Calculated properties

formula; symmetry; method; result
AlFe₅Zr₄; No. 123; DFT (r2SCAN); "unit cell volume (Z = 1) 156.5 Å³; volume per atom 15.65 Å³"
Sn5MgO6; P4mm; r2SCAN+D3(BJ); "unit cell volume 207.5 Å³; number of atoms in the cell 12; volume per atom 17.29 Å³"
Ge₃SiC; No. 46; DFT-PBEsol; "unit cell volume 352.5 Å³; number of formula units Z 4"
Pb₂TeO₅; No. 15; DFT (r2SCAN); unit cell volume (Z = 4) 474.2 Å³
TaHf; No. 65; DFT-PBEsol; "unit cell volume (Z = 2) 76.76 Å³; volume per atom 19.19 Å³"
PdRhZr₄; No. 65; DFT (r2SCAN); "unit cell volume 235.7 Å³; number of atoms in the cell 12"
CoMo₂Ti₃; No. 123; DFT-PBEsol; unit cell volume (6 atoms) 86.62 Å³
AgSbO₃ (silver antimonate); No. 12; hybrid DFT (HSE06); unit cell volume (Z = 4) 285.8 Å³
AgCuGeSeTe₂; No. 4; PET-OMat-S (machine-learned potential); "unit cell volume 335.2 Å³; number of atoms in the cell 12; volume per atom 27.93 Å³"
MnGe₃Te₄; No. 160; DFT (r2SCAN); "unit cell volume (hexagonal axes) 643.2 Å³; number of atoms in the cell 24"
SnBa₃Te₄; No. 25; PET-OMAD-S (machine-learned potential); "unit cell volume 319.4 Å³; number of formula units Z 1"
In2GeSe5; P21/c; r2SCAN+rVV10; "unit cell volume 1076 Å³; number of atoms in the cell 32"
V₂HfS₄; No. 12; DFT (r2SCAN); unit cell volume (14 atoms) 258.6 Å³
Y₄PS₃; No. 221; SevenNet-0 (machine-learned potential); unit cell volume (8 atoms) 173.0 Å³
CoPS (cobalt phosphosulfide); No. 31; DFT (r2SCAN); "unit cell volume 80.52 Å³; number of formula units Z 2"
Mg₇SeTe₆; No. 166; PET-OMAD-S (machine-learned potential); "unit cell volume (hexagonal axes) 1046 Å³; number of formula units Z 3"